Formula  Symmetry  Functional  Result
Ca2In  Pnma, No. 62  r²SCAN  volume of the conventional unit cell (Z = 4) 385.4 Å³
spinel tricobalt tetraselenide  -  GGA-PBEsol  unit cell volume 906.7 Å³; number of atoms in the cell 56
GaIn2N3  P3m1, No. 156  PET-OMAD-S (machine-learned potential)  volume of the unit cell 84.84 Å³; number of atoms in the cell 6
C5MoSi3Ti  P3m1, No. 156  PET-OMat-S (machine-learned potential)  unit cell volume 115.3 Å³; number of atoms in the cell 10; volume per atom 11.53 Å³